tetragonal spinel Zn2GeO4
functional: DFT-r2SCAN
unit cell volume: 290.9 Å³
number of atoms in the cell: 28

scheelite-type NaSmW2O8 (I-4, No. 82)
functional: r2SCAN+rVV10
unit-cell volume (24 atoms): 308.2 Å³

orthorhombic Cd1 Cu2 Se2 Sn1 Te2 (Fmm2, No. 42)
functional: PET-OMat-S (machine-learned potential)
unit-cell volume: 899.8 Å³
number of atoms in the cell: 32

monoclinic Fe7 Ni1 (P2/m, No. 10)
functional: EAM (force field)
unit cell volume (8 atoms): 93.69 Å³

HoMgNi2As2 (P-3m1)
functional: DFT-r2SCAN
volume of the unit cell (Z = 1): 95.88 Å³
volume per atom: 15.98 Å³

GdYF6 (P21/m)
functional: DFT-r2SCAN
volume of the conventional unit cell (16 atoms): 196.2 Å³

tetragonal As1 Ta1 (I41md, No. 109)
functional: optB88-vdW
unit-cell volume (8 atoms): 141.9 Å³

Ruddlesden–Popper Ba3Sn2O7
functional: DFT-r2SCAN
unit cell volume (24 atoms): 371.9 Å³